PBEsol+DMFT gives NiSn (space group P63/mmc) a γ of 3.108 mJ/(mol K²).
PET-OMAD-S (machine-learned potential) gives tetragonal SnMg₂GeAs₄ (space group I-4, No. 82) an average linear thermal expansion coefficient at 300 K of 4.893 ppm/°C, a Grüneisen parameter at 300 K of 0.513, an isobaric heat capacity at 300 K of 186.40 J/(mol K) and a third-law entropy at 298.15 K of 279.60 J/(mol K).
DFT (r2SCAN) predicts that fcc Gd has a ΔE_hull of 64 meV/atom, an energy of cohesion of 3.96 eV per atom, a DOS at EF of 0.96 per eV per atom, a γ_band of 2.26 mJ/(mol K²) and a mass density of 7.50 g/cc. In the lab, Gd (P63/mmc) shows a cohesive energy of 95 kcal/mol. In the lab, Gd (hexagonal, P63/mmc) shows a density of 7.895 g/cm³. In the lab, Gd (α, P63/mmc) shows a Sommerfeld coefficient of 4.48 mJ/(mol K²).
PBEsol+DMFT gives tetragonal IrCoLaGe₂ (space group I-4m2, No. 119) a γ of 9.005 mJ/(mol K²).